First-principles data

Q: What does r²SCAN give for GaSnTi4 (P-6m2, #187)?
A: The cell volume V (6 atoms) is 103.1 Å³ and the volume per atom is 17.18 Å³.

Q: What does PBEsol give for Cs3PoF (Pm-3m)?
A: The cell volume V is 196.6 Å³ and the number of atoms in the cell is 5.

Task: estimate the r²SCAN+rVV10 result for NiTe4Y (P4/nmm, #129).
Answer: cell volume V (12 atoms) 340.1 Å³

Task: estimate the r²SCAN+rVV10 result for Mg4BeSe5 (I-4).
Answer: cell volume V (20 atoms) 479.8 Å³ and volume per atom 23.99 Å³

Task: estimate the MS2 result for In4P3Sb (P-43m).
Answer: cell volume V 222.1 Å³ and number of atoms in the cell 8

Task: estimate the revTPSS result for Cd2HgSeTe2 (P3m1, #156).
Answer: cell volume V 199.7 Å³ and number of formula units Z 1

Task: estimate the PBE result for Co2Cu (I4/mcm, #140).
Answer: cell volume V 142.9 Å³ and number of atoms in the cell 12

Q: What does rigid-ion Morse (force field) give for low cristobalite (silica)?
A: The cell volume V (Z = 4) is 159.4 Å³ and the volume per atom is 13.28 Å³.

Task: estimate the PET-OMat-S (machine-learned potential) result for Al3Fe4Si (P4/mmm, #123).
Answer: cell volume V 91.92 Å³ and number of atoms in the cell 8

Q: What does r²SCAN+U give for Fe4O11Sr4 (C2/m, #12)?
A: The cell volume V is 467.8 Å³ and the number of atoms in the cell is 38.

Q: What does PBEsol give for gold(III) phosphate (AuPO4) (C2/c, #15)?
A: The cell volume V (Z = 4) is 346.7 Å³.

Task: estimate the revTPSS result for cubic dicalcium germanide.
Answer: cell volume V (12 atoms) 358.7 Å³

Task: estimate the LDA result for CoZr2 (I4/mcm, #140).
Answer: cell volume V 205.3 Å³ and number of atoms in the cell 12

Task: estimate the PBEsol result for ThCu2Si2 (I4/mmm).
Answer: cell volume V 161.7 Å³ and number of formula units Z 2

Q: What does r²SCAN+rVV10 give for Ge2BiSbTe5 (R3m)?
A: The cell volume V (hexagonal axes, 27 atoms) is 838.9 Å³.

Q: What does r²SCAN+D3(BJ) give for TiSe3 (P21/m)?
A: The cell volume V (8 atoms) is 172.6 Å³.

Q: What does r²SCAN+SOC give for AgCaSi3 (I4mm, #107)?
A: The cell volume V (10 atoms) is 187.0 Å³ and the volume per atom is 18.70 Å³.

Q: What does MACE-MPA-0 (machine-learned potential) give for CaFeIrP2 (I-4m2, #119)?
A: The cell volume V is 153.5 Å³, the number of formula units Z is 2 and the volume per atom is 15.35 Å³.

Q: What does SevenNet-l3i5 (machine-learned potential) give for CdNi5P (P4/mmm, #123)?
A: The cell volume V (Z = 1) is 87.52 Å³.

Q: What does MACE-MPA-0 (machine-learned potential) give for Nb4CN3 (Cmmm)?
A: The cell volume V (16 atoms) is 177.7 Å³.

Q: What does GFN1-xTB (tight binding) give for Al2AsGa6P5Sb2 (Pm, #6)?
A: The cell volume V is 376.8 Å³ and the number of formula units Z is 1.

Task: estimate the PBE result for lanthanum yttrium oxide (LaYO3) (P3m1, #156).
Answer: cell volume V (5 atoms) 76.36 Å³ and volume per atom 15.27 Å³

Q: What does PBEsol give for MgRh2Si (Fm-3m, #225)?
A: The cell volume V (Z = 4) is 209.6 Å³.

Q: What does r²SCAN give for BaCo3Sc (P3m1, #156)?
A: The cell volume V (Z = 4) is 489.8 Å³.